With MACE-MPA-0 (machine-learned potential), we obtain for NbTa6W2 in Immm a cell volume V (Z = 2) of 319.2 Å³.
With GGA-PBE, we obtain for Mg5 Pb1 Se6 in P3m1, No. 156 a cell volume V (12 atoms) of 345.7 Å³ and a volume per atom of 28.80 Å³.
Calculations on Ru4 Ta1 Zr3 in Pmmm, No. 47 with r²SCAN yield a cell volume V (8 atoms) of 135.0 Å³.
Calculations on Al1 As1 Ge1 Sr2 in P2_1/m, No. 11 with GGA-PBEsol yield a cell volume V (10 atoms) of 286.9 Å³.
With DFT-LDA, we obtain for Al1 As1 Ga1 P1 in R3m, No. 160 a cell volume V (hexagonal axes) of 252.7 Å³ and a number of formula units Z of 3.
Calculations on C3 Cl1 N1 in P2_1/m, No. 11 with r2SCAN+D3(BJ) yield a cell volume V (10 atoms) of 170.8 Å³.
Calculations on ordered Hg0.5Zn0.5S in P3m1, No. 156 with Stillinger-Weber (force field) yield a cell volume V of 89.25 Å³ and a number of atoms in the cell of 4.
With PET-OMAD-S (machine-learned potential), we obtain for LaIrZn in P-6m2 a cell volume V (Z = 1) of 64.19 Å³.
Calculations on TaSn3S4Se4 in Pm with r2SCAN+D3(BJ) yield a cell volume V (12 atoms) of 294.5 Å³ and a volume per atom of 24.54 Å³.
Calculations on ordered Hf0.25Zr0.75N in Cmmm, No. 65 with MACE-MPA-0 (machine-learned potential) yield a cell volume V of 193.5 Å³ and a number of atoms in the cell of 16.
Calculations on Ga1 In1 Li2 Mg2 Rh2 in P-4m2, No. 115 with r²SCAN yield a cell volume V of 122.8 Å³ and a number of formula units Z of 1.
With GGA-PBEsol, we obtain for Ag2 Ni1 Sn1 in P4/nmm, No. 129 a cell volume V (Z = 2) of 129.1 Å³.
Calculations on Na3As (sodium arsenide) in P6_3/mmc, No. 194 with SevenNet-0 (machine-learned potential) yield a cell volume V of 205.1 Å³ and a number of atoms in the cell of 8.
With GGA-PBE, we obtain for O6 Pb1 Sc2 Ti1 in P4/mmm, No. 123 a cell volume V of 128.8 Å³ and a number of formula units Z of 1.
Calculations on GdGaO3 (gadolinium orthogallate) in R-3c, No. 167 with GGA-PBEsol yield a cell volume V (hexagonal axes, 30 atoms) of 332.7 Å³ and a volume per atom of 11.09 Å³.
Calculations on Be4 Co1 Ni3 in Im-3m, No. 229 with r2SCAN+rVV10 yield a cell volume V of 136.5 Å³ and a number of formula units Z of 2.
With SevenNet-l3i5 (machine-learned potential), we obtain for ordered NiP0.5As0.5 in C2/m, No. 12 a cell volume V (16 atoms) of 214.3 Å³ and a volume per atom of 13.39 Å³.
Calculations on Ba4SbTe2F in I4/mmm with PET-MAD-S 1.6+D3(BJ) (machine-learned potential) yield a cell volume V of 642.8 Å³, a number of formula units Z of 2 and a volume per atom of 40.18 Å³.
With GGA-PBEsol, we obtain for Ni2MoGe2Si4 in C222 a cell volume V (18 atoms) of 244.2 Å³ and a volume per atom of 13.57 Å³.
Calculations on Cr1 Ir5 V4 in P4/mmm, No. 123 with MACE-MPA-0 (machine-learned potential) yield a cell volume V of 137.0 Å³, a number of atoms in the cell of 10 and a volume per atom of 13.70 Å³.
Calculations on Sc2In4O9 in Cm with GGA-PBEsol yield a cell volume V of 354.6 Å³, a number of atoms in the cell of 30 and a volume per atom of 11.82 Å³.
Calculations on Ag2 Bi1 In5 Ni2 in P3m1, No. 156 with r2SCAN+rVV10 yield a cell volume V of 207.6 Å³ and a number of atoms in the cell of 10.
Calculations on Cd2 Sb2 Sr1 in P-3m1, No. 164 with HSE yield a cell volume V (5 atoms) of 154.0 Å³.
With rVV10, we obtain for Au2 Ge2 Te5 in P3m1, No. 156 a cell volume V of 243.9 Å³ and a number of atoms in the cell of 9.